Simulation summary

Formula & Space group & Method & Isotropic Eliashberg T$_{c}$ [K] \\
\hline
TaNbB4 & P6/mmm & isotropic Eliashberg theory in PBEsol & 9.4 \\